Calculated properties

Cs2Gd4Cu4S9 (C2/m) by r2SCAN => conduction-band density-of-states effective mass 1.6 m_e, CB effective density of states at 300 K 4.9e+19 per cm³, CB1–CB2 separation within the CBM spin channel 0.59 eV, m_h* 1.7 m_e, effective hole mass for density of states calculations 1.8 m_e, effective density of states at the valence band edge at 300 K 6.1e+19 per cm³
La2MgNi4Ge3 (P-4m2) by r2SCAN => C11 181 GPa, C12 47.7 GPa, C13 93.0 GPa, C33 143 GPa, C44 40.6 GPa, C66 25.8 GPa
Ba2CaH6 (P-3m1) by r2SCAN => average electron effective mass 0.56 m_e
WSe2 (P-3m1), at 8 GPa by r2SCAN (remark: doubtful: it includes the strain energy of another functional's geometry) => ΔH relative to P-6m2 200.4 meV per atom
Na3ScBr6 (P-31c), at 300 K by r²SCAN+rVV10 => phononic part of the thermal conductivity 0.55 W m⁻¹ K⁻¹, lattice thermal conductivity without isotope scattering 0.55 W m⁻¹ K⁻¹, lattice thermal conductivity κ_L for 100 nm grains 0.47 W m⁻¹ K⁻¹, lattice thermal diffusivity 0.40 mm²/s, C_V per unit volume 1.38 MJ/(m³ K), heat-capacity-weighted anharmonic phonon linewidth as a percentage of frequency 6.4
Li6ReO6 (P-1) by HSE06 => computed band gap 1.55 eV
TiSb2 (Pnma) by r2SCAN => maximum ρλ over the transport axes 99.3 ×10⁻¹⁶ Ω m²
Mg2CdZnO4 (I-42m) by r2SCAN => C11 154 GPa, C12 114 GPa, C13 114 GPa, C33 141 GPa, C44 62.9 GPa, C66 61.3 GPa